Calculated properties

r2SCAN+U predicts that SrCaMnTiO6 (P21, no. 4) has a nearest-neighbour Mn–O distance of 1.87 Å, a nearest-neighbour Ti–O distance of 1.92 Å, a nearest-neighbour Ca–O distance of 2.41 Å and a nearest-neighbour Sr–O distance of 2.50 Å.

r2SCAN+rVV10 predicts that C6H4Ag2AsNO6 (P21) has a nearest-neighbour Ag–O distance of 2.18 Å.

r2SCAN+rVV10 predicts that TlMnNpSe3 (P21/m, no. 11) has a nearest-neighbour Mn–Se distance of 2.49 Å, a nearest-neighbour Np–Se distance of 2.90 Å and a nearest-neighbour Tl–Se distance of 3.25 Å.

r2SCAN predicts that Rb2AuPuO6 (I4/mmm) has a nearest-neighbour Pu–O distance of 1.83 Å, a nearest-neighbour Au–O distance of 1.98 Å and a nearest-neighbour Rb–O distance of 2.95 Å.

r2SCAN predicts that Ca2Pd3ZnSi4 (P-4m2, no. 115) has a nearest-neighbour Pd–Si distance of 2.42 Å, a nearest-neighbour Zn–Si distance of 2.49 Å and a nearest-neighbour Ca–Si distance of 3.15 Å.

r2SCAN predicts that FeNi6Pd2 (C2/m, no. 12) has a smallest nickel–nickel separation d_min of 2.43 Å and a nearest-neighbour Fe–Pd distance of 2.54 Å.

r2SCAN gives Ca4MgIn (C2/m) a nearest-neighbour Ca–In distance of 3.31 Å and a nearest-neighbour Ca–Mg distance of 3.37 Å.

r2SCAN gives K3MnRh3S8 (R-3m, no. 166) a nearest-neighbour Rh–S distance of 2.39 Å, a nearest-neighbour Mn–S distance of 2.40 Å and a nearest-neighbour K–S distance of 3.13 Å.

r2SCAN predicts that BaNi2Ge2 (Cmcm) has a nearest-neighbour Ni–Ge distance of 2.31 Å and a nearest-neighbour Ba–Ge distance of 3.34 Å.

r2SCAN predicts that Sc3Ag3Sb4 (I-43d, no. 220) has a nearest-neighbour Ag–Sb distance of 2.73 Å and a nearest-neighbour Sc–Ag distance of 2.96 Å.

r2SCAN predicts that Sc4Hf2Al3N3 (C2/c, no. 15) has a nearest-neighbour Hf–N distance of 2.19 Å, a nearest-neighbour Sc–N distance of 2.24 Å and a nearest-neighbour Hf–Al distance of 2.96 Å.

r2SCAN gives MgZn2-type ScRu2 a smallest ruthenium–ruthenium separation d_min of 2.47 Å and a nearest-neighbour Sc–Ru distance of 2.99 Å.

r2SCAN gives MnPd14Pt (Amm2) a nearest-neighbour Mn–Pd distance of 2.75 Å, a smallest palladium–palladium separation d_min of 2.75 Å and a nearest-neighbour Pd–Pt distance of 2.75 Å.

r2SCAN+rVV10 gives GaBr (C2/m, no. 12) a smallest gallium–gallium separation d_min of 2.45 Å and a nearest-neighbour Ga–Br distance of 2.55 Å.

r2SCAN+U predicts that K2NaMnO4 (Fddd, no. 70) has a nearest-neighbour Mn–O distance of 1.69 Å, a nearest-neighbour Na–O distance of 2.33 Å and a nearest-neighbour K–O distance of 2.62 Å.

r2SCAN gives HgRu2O6 (P-31m, no. 162) a nearest-neighbour Ru–O distance of 1.94 Å and a nearest-neighbour Hg–O distance of 2.36 Å.